Simulation summary

According to DFT (r2SCAN), Hf2Nb3Si4 in Pnma has a magnetic moment of 0.00 μB per formula unit.
According to DFT (r2SCAN), V4CrB4 in I4/mmm has a net moment per formula unit of 0.00 μB.
At the hybrid DFT (HSE06) level, ScSbO4 in Cmmm shows a total magnetic moment per formula unit of 0.00 μB.
At the DFT (PBEsol) level, Cs3Cu5O4 in C2/m shows a magnetic moment per formula unit of 0.00 μB.
According to DFT (r2SCAN), CoAl3O6 in R3 has a magnetic moment per formula unit of 0.00 μB.
At the DFT (r2SCAN) level, MgAl2P2 in P63/mmc shows a total magnetic moment of 0.00 μB per formula unit.
At the DFT (r2SCAN) level, Ni3Si (trinickel silicide) in I4/mmm shows a total spin moment of 0.00 μB/formula unit.
According to DFT (r2SCAN), ScInMnSe3 in Cmcm (remark: not the ground state) has a net moment per formula unit of 4.93 μB.